Computed values

Formula, Symmetry, Case, Functional, Remark, Result
Sr3P14, "P2_1/c, No. 14", mobile holes (h⁺), HSE06 + SOC, -, Seebeck coefficient α for a doping density of 1e+18/cm³ at 900 K 788 μV/K; Seebeck coefficient α for a doping density of 1e+19/cm³ at 900 K 590 μV/K; Seebeck coefficient α for a doping density of 1e+20/cm³ at 900 K 391 μV/K; Seebeck coefficient α for a doping density of 1e+21/cm³ at 900 K 194 μV/K
PaV3O6, "R3, No. 146", -, hybrid DFT (HSE06), -, max abs(m) in V atomic spheres 2.06 μB
Y2Sb2B3N3Te6, "P3, No. 143", -, hybrid DFT (HSE06), -, theoretical energy gap 0.71 eV
BaPr2NiO5, "Immm, No. 71", "(010) facet, top layer 2 O, then BaPr2NiO", r2SCAN+U, -, surface energy 0.83 J/m²
La7Zr, "Fm-3m, No. 225", -, DFT (r2SCAN), -, average La Bader charge 0.15 e; average Zr Bader charge -1.07 e
BaSrCu4O6, "C2/m, No. 12", -, DFT (r2SCAN), -, mixing enthalpy with respect to Cmmm SrCu2O3 and Cmmm BaCu2O3 10.83 meV atom⁻¹
Ba2MgGe2O7, P-421m, "Sn substituting for Ge, 1 in 4", DFT (r2SCAN), -, a-axis lattice constant 8.447 Å; cell length c 5.628 Å; avg. dopant–NN distance (4 neighbors) 1.949 Å; relative variation of the volume per atom 2.630 %
Ca2VN3, C2/c, -, DFT (r2SCAN), -, vanadium 3d occupation number per atom 3.2; centroid of the occupied V 3d PDOS (E_VBM = 0) -2.87 eV; nitrogen 2p occupation number per atom 4.4; centroid of the occupied N 2p PDOS (E_VBM = 0) -2.07 eV
Tl2MnCl4, "I4/mmm, No. 139", (001) facet, r2SCAN+rVV10, -, surface ionization potential 5.65 eV
double perovskite Sr2GdRuO6, -, "neutral Gd antisite on the Ru site, 40-atom supercell", PBEsol+DMFT, not the ground state, long-time d-shell moment in the paramagnet (maximum over sites) 2.186 μB; largest unscreened (instantaneous) d-shell local moment 2.549 μB
Sc6O, P-31m, -, DFT (r2SCAN), -, net magnetic moment μ 0.00 μB per atom
Sr2ZnBiP, "P2_1/m, No. 11", "Li incorporated on the Zn sublattice, under the most favorable growth conditions for the defect", r2SCAN+rVV10 with HSE06 band edges, -, defect formation energy at the valence band maximum (q = 0) 0.86 eV; defect formation energy at the valence band maximum (q = -1) 0.87 eV